Simulation summary

r2SCAN run on Ba3BeON2 in P4/mmm finished: electron effective mass = 0.55 m_e
r2SCAN, of the electrons alone, at long wavelengths run on Li2S3Ti in C2/m, no. 12 finished: double refraction = 0.684, index of refraction = 3.012